1. tetragonal HfTiIr2Cu2Ga2 (P-4m2, No. 115): DFT (r2SCAN) unit cell volume 117.0 Å³, number of formula units Z 1, volume per atom 14.62 Å³
2. Al2NP (P-4m2): DFT-LDA volume of the unit cell (4 atoms) 58.00 Å³
3. Sn2GeSe6 (P-3m1): DFT-LDA unit cell volume 208.4 Å³, number of formula units Z 1
4. rhombohedral In2As2AlP5 (R3m, No. 160): DFT (PBEsol) cell volume V (hexagonal axes) 681.8 Å³, number of atoms in the cell 30
5. tetragonal Pt2AgCu5 (P4/mmm, No. 123): DFT (r2SCAN) unit-cell volume (8 atoms) 105.6 Å³
6. triclinic Co2Cu2Ni (P1, No. 1): DFT (PBEsol) unit cell volume 53.77 Å³, number of atoms in the cell 5
7. tetragonal Rb2K2ZrPo4 (I4_1/acd, No. 142): DFT (r2SCAN) unit-cell volume (Z = 8) 3419 Å³
8. SrAg2SiTe3Se (P1): hybrid DFT (HSE06) cell volume (Z = 1) 240.5 Å³, volume per atom 30.06 Å³